Simulation summary

tetragonal magnesium beryllium selenide (MgBeSe2) [P-4m2, tetragonal] | r2SCAN meta-GGA | orientation-averaged linear thermal expansion coefficient α_L(300 K) 7.448 ×10⁻⁶ K⁻¹ | Grüneisen coefficient at a temperature of 300 K 0.837 | constant-pressure heat capacity (Cp) at 300 K 87.44 J/(mol K) | third-law entropy at 298.15 K 108.00 J/(mol K)
SnO2 [Fddd] | PET-OMAD-S (machine-learned potential) | orientation-averaged linear thermal expansion coefficient α_L(300 K) 3.622 ×10⁻⁶ K⁻¹ | Grüneisen coefficient at a temperature of 300 K 0.706 | constant-pressure heat capacity (Cp) at 300 K 57.15 J/(mol K) | third-law entropy at 298.15 K 59.13 J/(mol K) [measured: SnO2 (P42/mnm): Grüneisen parameter = 0.88, standard entropy = 49 J/(mol K) (298 K); SnO2 (phase not stated): linear thermal expansion coefficient = 4 10⁻⁶/K (approximate, below 300 C); SnO2 (tetragonal, P42/mnm): heat capacity = 52.6 J/(mol K) (298 K)]
monoclinic aluminum gallium nitride (Al3GaN4) [Cm, monoclinic] | r2SCAN meta-GGA | orientation-averaged linear thermal expansion coefficient α_L(300 K) 2.936 ×10⁻⁶ K⁻¹ | Grüneisen coefficient at a temperature of 300 K 0.758 | constant-pressure heat capacity (Cp) at 300 K 124.64 J/(mol K) | third-law entropy at 298.15 K 90.88 J/(mol K)
tetragonal titanium gallium nitride (TiGaN2) [P4/mmm, tetragonal] | r2SCAN meta-GGA | orientation-averaged linear thermal expansion coefficient α_L(300 K) 9.951 ×10⁻⁶ K⁻¹ | Grüneisen coefficient at a temperature of 300 K 2.115 | constant-pressure heat capacity (Cp) at 300 K 80.44 J/(mol K) | third-law entropy at 298.15 K 74.28 J/(mol K)